Q: What does HSE12 give for AlPdO₂ in R-3m, #166?
A: The unit-cell volume (hexagonal axes, 12 atoms) is 122.8 Å³.

Task: estimate the revPBE result for Pd2Ge in P63/mmc.
Answer: conventional cell volume (6 atoms) 94.64 Å³ and volume per atom 15.77 Å³

Task: estimate the DFT (PBEsol) result for 8H-carborundum in P6₃mc, #186.
Answer: unit cell volume 165.6 Å³ and number of atoms in the cell 16

Task: estimate the r2SCAN meta-GGA result for Hg2ReO4(OH) in P-1.
Answer: unit cell volume (Z = 2) 311.0 Å³

Task: estimate the DFT (PBEsol) result for Zn₂LiNaK₂O₄ in Cm, #8.
Answer: unit cell volume (20 atoms) 286.3 Å³

Q: What does r2SCAN meta-GGA give for Ti4VRh3 in P4/mmm?
A: The cell volume (8 atoms) is 118.7 Å³.

Q: What does DFT (PBEsol) give for W₄Nb in C2/m, #12?
A: The unit cell volume is 160.0 Å³, the number of formula units Z is 2 and the volume per atom is 16.00 Å³.

Task: estimate the PET-OMAD-S (machine-learned potential) result for AgLa₂Si₂ in C2/m, #12.
Answer: unit cell volume 461.1 Å³ and number of atoms in the cell 20

Task: estimate the r2SCAN meta-GGA result for Sc4Mg3In2 in P-3m1.
Answer: unit cell volume (9 atoms) 206.2 Å³

Task: estimate the r2SCAN meta-GGA result for indium orthoniobate (InNbO₄) in P2/c, #13.
Answer: conventional cell volume (12 atoms) 145.1 Å³

Q: What does r2SCAN meta-GGA give for SrMgF4 in P21/c?
A: The cell volume V is 160.7 Å³, the number of atoms in the cell is 12 and the volume per atom is 13.39 Å³.

Task: estimate the r2SCAN+rVV10 result for Al₂Si₂O₇ in C2/c, #15.
Answer: unit cell volume (Z = 4) 458.9 Å³

Q: What does GAM give for Y₂SrTe₄ in P2/m, #10?
A: The unit cell volume (Z = 1) is 273.2 Å³.

Task: estimate the PET-OMat-S (machine-learned potential) result for Ni₄Pt₃Mn₅ in Pm, #6 (remark: not the ground state).
Answer: unit-cell volume 155.8 Å³ and number of atoms in the cell 12

Q: What does DFT (PBE) give for In₁₃Ni₄Ho₇ in P4/m, #83?
A: The volume of the unit cell (Z = 1) is 556.3 Å³.

Q: What does HSE06 hybrid DFT give for scandium sesquioxide (Sc₂O₃) in Pbcn, #60?
A: The unit cell volume (20 atoms) is 225.0 Å³.

Q: What does r2SCAN meta-GGA give for CrZn7 in Fm-3m?
A: The unit cell volume is 452.5 Å³ and the number of formula units Z is 4.

Q: What does HSE06 hybrid DFT give for tetragonal calcium titanium trioxide perovskite?
A: The conventional cell volume (20 atoms) is 222.3 Å³.

Q: What does r2SCANh give for V₅Cr₂Al₄GaO₁₈ in P-1, #2?
A: The conventional cell volume is 564.6 Å³ and the number of formula units Z is 2.

Task: estimate the SevenNet-0 (machine-learned potential) result for Bi₅Y₆Te in C2/m, #12.
Answer: conventional cell volume (Z = 2) 756.4 Å³

Q: What does r2SCAN+D3(BJ)-ATM give for GaZr₂N in P6₃/mmc, #194?
A: The unit cell volume (Z = 2) is 127.7 Å³.

Q: What does r2SCAN meta-GGA give for calcium hexafluoroplumbate(IV) (CaPbF₆) in Fm-3m, #225?
A: The unit cell volume is 644.8 Å³, the number of formula units Z is 4 and the volume per atom is 20.15 Å³.

Q: What does MACE-MPA-0 (machine-learned potential) give for LuZnKH₆ in P3m1, #156?
A: The conventional cell volume is 90.76 Å³ and the number of atoms in the cell is 9.

Q: What does vdW-DF3-opt2 give for K₅NCl₂ in R-3m, #166?
A: The cell volume (hexagonal axes, Z = 3) is 705.7 Å³.